r2SCAN meta-GGA predicts that cubic CaSn₃ (space group Pm3̄m, no. 221) has a reflectance at 450 nm of 81 %, a reflectance at 550 nm of 85 %, a reflectance at 633 nm of 84 % and a reflectance at 650 nm of 83 %. r2SCAN meta-GGA predicts that trigonal Sc₂Cu₆Zn (space group P3̄m1, no. 164) has an absolute value of eQV_zz/h at the copper nucleus of 12.3 MHz, a highest pure quadrupole resonance frequency of copper of 6.39 MHz, a Vzz at the Zn nucleus of -0.79 ×10²¹ V/m², an asymmetry parameter of the electric field gradient at Zn of 0.00, an absolute value of eQV_zz/h at the zinc nucleus of 2.32 MHz and a highest pure quadrupole resonance frequency of zinc of 0.697 MHz.